Simulation summary

Q: What does HSE06 give for Zn3La4 (R-3)?
A: The cell volume V (hexagonal axes, 42 atoms) is 1179 Å³.

Task: estimate the HSE06+D3 result for CuAgP2N4 (I-4).
Answer: cell volume V 161.1 Å³ and number of atoms in the cell 16

Task: estimate the PET-MAD (a learned potential that was trained on r2SCAN), at its own relaxed structure and not DFT's result for AuI (P42/ncm).
Answer: cell volume V 267.8 Å³ and number of formula units Z 4

Task: estimate the r2SCAN result for InCdMg4 (Amm2).
Answer: cell volume V 263.2 Å³ and number of atoms in the cell 12

Q: What does PET-MAD-S 1.6 (machine-learned potential) give for Mo4SiGe (I422)?
A: The cell volume V is 177.0 Å³ and the number of formula units Z is 2.

Task: estimate the r2SCAN+rVV10 result for GaLa3Br3 (Pm-3m).
Answer: cell volume V 227.7 Å³ and number of formula units Z 1

Q: What does PET-MAD-S 1.6 (machine-learned potential) give for half-Heusler SnCuMg?
A: The cell volume V (Z = 4) is 236.2 Å³.

Task: estimate the r2SCAN result for CuAgSr2 (R3m).
Answer: cell volume V (hexagonal axes, Z = 3) 407.9 Å³